Computed values

Q: What does r2SCAN+rVV10 give for orthorhombic KHC₄O₄F₂ (Pbcm)?
A: The elastic constant C44 is 7.2 GPa, the elastic constant C55 is 3.9 GPa and the elastic constant C66 is 22.6 GPa.

Task: estimate the r2SCAN result for triclinic ZnRbBP₂O₈ (P1̄) (300 K).
Answer: median group velocity of heat-carrying phonons along the direction of highest thermal conductivity 1.6 km/s and median relaxation time of heat-carrying phonons along the highest-κ direction 2.8 ps

Task: estimate the rVV10 result for fluorite-type strontium dichloride (Fm3̄m).
Answer: G (polycrystalline average) 14.5 GPa, E (polycrystalline average) 38.8 GPa, Poisson coefficient ν in the isotropic approximation 0.336, elastic stiffness coefficient c11 74.2 GPa, elastic stiffness coefficient c12 22.0 GPa and elastic stiffness coefficient c13 22.0 GPa
As measured, it has a shear modulus of 14.34 GPa (fluorite, 300 K, Hill average of single-crystal constants, pulse ultrasonic elastic constants), a Poisson's ratio of 0.328 (fluorite, 300 K, Hill average from single-crystal constants, resonance), a C11 of 70.2 GPa and a C12 of 16.4 GPa.

Task: estimate the r2SCAN+rVV10 with HSE06 band edges result for a vacancy on the S sublattice (VS) in monoclinic Ge₂P₂S₆ (Pc) (2a site at x = 0.97, y = 0.23, z = 0.55, growth conditions giving the lowest defect formation energy) (remark: further charges may be stable).
Answer: defect formation energy at mid-gap 0.94 eV